Calculated properties

AlAs₅In₅N (space group Pm, no. 6) by DFT-PBEsol → unit cell volume (Z = 1) 293.8 Å³
Ca2AgAu (space group Amm2) by rSCAN → conventional cell volume 208.1 Å³, number of formula units Z 2